[r2SCAN+rVV10 and r2SCAN] BaLa₂Se₄ (space group I-42d): stiffness matrix element C11 = 112 GPa, stiffness matrix element C12 = 34.8 GPa, stiffness matrix element C13 = 28.9 GPa, stiffness matrix element C33 = 118 GPa, stiffness matrix element C44 = 28.3 GPa, stiffness matrix element C66 = 22.9 GPa
[HSE06] AlZnZr₂, (100) film, about 11 Å thick ({110} on the underlying tetragonal axes), with In for the outermost Al: workfunction = 4.00 eV
[r2SCAN] Ca2MgIn2 (space group C2/m): ε2 at 3 eV excluding the intraband (Drude) term = 8.6, ε2 at 5 eV excluding the intraband (Drude) term = 4.7
[r2SCAN] MgO (magnesium monoxide) (space group Ibam), at 600 K: κph ∥ a = 11 W/(m·K), κ_lat (b axis) = 12 W/(m·K), κ_lat (c axis) = 31 W/(m·K)
[strained cells' stresses (r2SCAN+rVV10)] BiGa₂Ge₄SbTe₁₂ (space group P1), temperature: 600, bands: hse06, carriers: holes, doping: 19: longitudinal modulus used as AMSET input = 47 GPa
[HSE06 + spin-orbit coupling] Li₅O₅Ta (space group C2/m), electrons: thermopower at room temperature for a doping level of 1e+18 cm⁻³ = -648 μV K⁻¹, thermopower at room temperature for a doping level of 1e+19 cm⁻³ = -450 μV K⁻¹, thermopower at room temperature for a doping level of 1e+20 cm⁻³ = -257 μV K⁻¹, thermopower at room temperature for a doping level of 1e+21 cm⁻³ = -82 μV K⁻¹
[r2SCAN] As₄Si₃ (space group P-43m): ⟨ħω_LO⟩ = 43 meV
[r2SCAN] YNb2Al4 (space group I4/mmm): mean atomic volume = 18.5 Å^3/atom
[optB88-vdW] Hf2NbS3Te3 (space group P3m1), Ta substituting for Nb, 1 in 4 (remark: doubtful: it includes the strain energy of another functional's geometry): substitution energy = 0.20 eV
[HSE06] Ag3Hg2In3Te8 (space group P-4), temperature: 300: lattice part of the thermal conductivity parallel to c at room temperature (Boltzmann transport theory, HSE06 hybrid DFT) = 1.27 W/(m·K)
[r2SCAN] Ag₅CrGa₅Mn₄Te₁₅ (space group Cm), temperature: 300: four-phonon scattering rate of heat-carrying phonons normalized to their total rate at room temperature (Boltzmann equation, r2SCAN functional) = 17.3 %, thermal-conductivity-weighted median phonon mean free path at room temperature from r2SCAN BTE calculations = 72.9 nm
[r2SCAN] Al₂Cu₁₅Y₂ (space group R-3m): CIELAB lightness = 84, a* value = 2, CIELAB b* = 4, CIELAB chroma C* = 4
[HSE06] AtCl₂Y₂ (space group C2/m): calculated electronic band gap = 1.12 eV
[PET-OMat-S+D3(BJ) (machine-learned potential)] AlBN₂ (space group P3m1), at 4 GPa: mean atomic volume = 8.1 Å^3/atom
[r2SCAN] CePdSn (space group P-62m): highest spin moment in any atom-centred sphere = 1.00 μ_B
[r2SCAN] RuSi₃Y₃ (space group C2/m): bulk modulus = 103 GPa